At the r2SCAN level, NaZnZr₂F₁₁ (#12) shows an E above hull of 4 meV per atom, an E_coh of 5.21 eV atom⁻¹ and a theoretical density of 3.74 g/cm^3.

According to r2SCAN+rVV10, CsCdAuS₂ (#67) has a G-modulus of 10.6 GPa, a Young's modulus of 28.0 GPa, a Poisson's coefficient ν of 0.32, a theoretical density of 6.10 g/cm^3, a bulk modulus under hydrostatic loading of 25.8 GPa and an A_U of 1.2.

According to r2SCAN, the (110) surface of Ag2SiAs2 (I-42d) (7.2 Å film) has a specific surface energy of 0.5 J m⁻².

According to r2SCAN, for the best-conducting or the mean polarisation, Ti5ON4 (Immm) (wavelength: 633, thickness: 10) (remark: above a zero of ε1 at 3.20 eV that is too damped to count) has a lowest plasmon energy for the electric field along the most conductive direction or averaged over directions of 12.43 eV.

At the r2SCAN level, La₂Cu₂Ga (#71) shows a G-modulus of 19 GPa and a Young's modulus of 51 GPa.

At the r2SCAN level, LaPd₄In₂Al (#166) shows a DOS(E_F) of 0.49 per eV per atom.

According to PBEsol, BaLu₂O₃ (#164) has a lowest Γ-point phonon frequency excluding acoustic modes (imaginary reported as negative) of 78.63 cm⁻¹.

According to the study of a defect (r2SCAN, against HSE06's band edges), the point defect Sn_Sb in GaSb₃O₆ (#2) has a ΔH_f of the defect at E_F = E_VBM + E_g/2 in its most favorable growth limit of 1.06 eV.

According to r2SCAN+rVV10, RbMg₄Sb₃ (#123) has an average on-site IFC (Rb) of 14 N/m, an average on-site IFC (Mg) of 69 N/m and an average on-site IFC (Sb) of 91 N/m.

According to r2SCAN with HSE06 band edges, the Ir₂Si/Si (110) interface, with B segregation (remark: this method failed its lab check) has a Schottky barrier to the conduction band of 0.83 eV and a Schottky barrier to the valence band of 0.29 eV.

At the r2SCAN+rVV10 level, Ba₂AlTe₄ (#11) shows an elastic constant C44 of 16.1 GPa, an elastic constant C55 of 19.8 GPa, an elastic constant C66 of 14.7 GPa, an elastic constant C15 of -10.9 GPa, an elastic constant C25 of 0.5 GPa and an elastic constant C35 of 6.0 GPa.

According to PBEsol, Sc₃Ga (#221) (remark: doubtful: two programs disagree under PBEsol) has a dimensionless electron–phonon coupling λ_el-ph of 0.800.